Task: estimate the hybrid DFT (HSE06) result for YCoFeO5 (space group P21/c).
Answer: calculated minimum direct band gap 1.91 eV